Simulation summary

Zn2O(SO4) (C2/m), (001) surface, ending in O over S, from the bulk band edges / r2SCAN / surface electron affinity 4.61 eV
(10-1) monoclinic HfS3 surface (P2_1/m), S termination above 2 S, from the bulk band edges / HSE06 / surface electron affinity 4.32 eV
(001) triclinic K2CdSb(SH)S3 surface (P-1), H termination above S, K and Cd, from the bulk band edges / HSE06 / surface electron affinity 2.31 eV
(211) orthorhombic HoWB4 surface (Pbam), HoWB4 termination above HoWB4, from the bulk band edges / r2SCAN (remark: 4f levels left out) / surface electron affinity 4.07 eV
(11-20) rhombohedral CuInO3 surface (R3m), 6.8 Å thick film / HSE06 / surface electron affinity 5.59 eV
(10-1) barytocalcite BaCa(CO3)2 surface, O termination above BaCO, from the bulk band edges / r2SCAN / surface electron affinity 0.41 eV
Ba2TaMoO6 (Fm-3m), (100) surface, ending in TaMoO4 over Ba2O2, from the bulk band edges / HSE06 / surface electron affinity 2.56 eV
(110) orthorhombic LiGe2N3 surface (Cmc2_1), LiGeN termination above N, from the bulk band edges / r2SCAN / surface electron affinity 2.51 eV
(10-10) hexagonal Cd3S2Te surface (P6_3mc), 3.7 Å thick film / PBEsol / surface electron affinity 3.74 eV
AuGaBrI3 (P1), sheet, 1 layer / HSE06+D3(BJ) (remark: doubtful) / surface electron affinity 3.57 eV
(11-20) rhombohedral SrIn2P2 surface (R-3m), 4.1 Å thick film / PBEsol / surface electron affinity 2.73 eV
(101) tetragonal AgCuGa2Se4 surface (I-4), Se termination above Ga, Se and Ga, from the bulk band edges / r2SCAN / surface electron affinity 4.77 eV
Ga7BN8 (Cm), (001) surface, ending in N over Ga2N, from the bulk band edges / r2SCAN / surface electron affinity 3.23 eV
(10-1) monoclinic CaYAuTe3 surface (P2_1/m), Ca termination above Te, from the bulk band edges / r2SCAN+rVV10 / surface electron affinity 3.45 eV
(001) tetragonal Ba4In2Te2S5 surface (P4/mbm), half a plane of Te termination above In, from the bulk band edges / r2SCAN+rVV10 / surface electron affinity 3.86 eV
Ni2SeS3, sheet / OFR2 / electron affinity 5.03 eV
SnPt2O6, neutral oxygen-site vacancy (next to 1 Pt and 2 Sn) in a sheet, periodic cell with 27 atoms / HSE06 (remark: doubtful) / electron affinity 5.08 eV
(11-20) trigonal Y2CF2 surface (P-3m1), 10.9 Å thick film / HSE06 / surface electron affinity 1.54 eV
(110) monoclinic BaAgAsS3 surface (C2/m), BaAgS termination above S, from the bulk band edges / HSE06 / surface electron affinity 3.42 eV
(100) α-Na2UO4 surface, 5.7 Å thick film / r2SCAN+D3(BJ) / surface electron affinity 3.45 eV
(110) tetragonal Al2GeSe surface (I-42d), 4.1 Å thick film / r2SCAN+rVV10 / surface electron affinity 3.72 eV
Lu2ZrO5 (Cmcm), (001) surface, 10.7 Å film / rev-vdW-DF2 / surface electron affinity 1.63 eV
(10-10) trigonal LiCrSe2 surface (P-3m1), 9.5 Å thick film / HSE06 / surface electron affinity 5.04 eV
GaAsO4 (C2221), (110) surface, ending in GaO over O, from the bulk band edges / HSE06 / surface electron affinity 4.59 eV
(110) cubic LiZrRhSn surface (F-43m), 4.5 Å thick film / r2SCAN / surface electron affinity 2.81 eV
orthorhombic BiMg2O2(PO4) (Cmcm), (010) facet, half a plane of O termination above BiMg2, from the bulk band edges / HSE06 / surface electron affinity 0.59 eV
(010) thenardite-type Cd2SiO4 surface, 2 O termination above Cd, from the bulk band edges / r2SCAN / surface electron affinity 5.44 eV
(110) orthorhombic K2GeAs2 surface (Ibam), K termination above As, from the bulk band edges / HSE06 / surface electron affinity 0.92 eV
YTa3N6 (P21/m), (10-3) surface, ending in N over N and N, from the bulk band edges / HSE06 / surface electron affinity 4.66 eV
(100) monoclinic BiSnBS4 surface (P2_1), half a plane of S termination above B, from the bulk band edges / r2SCAN+rVV10 / surface electron affinity 4.18 eV
(001) monoclinic Nb2P4O15 surface (P2_1), O termination above 2 O, from the bulk band edges / HSE06 / surface electron affinity 4.50 eV
(110) orthorhombic TlSnPS4 surface (Pna2_1), Tl termination above S, from the bulk band edges / HSE06 / surface electron affinity 3.09 eV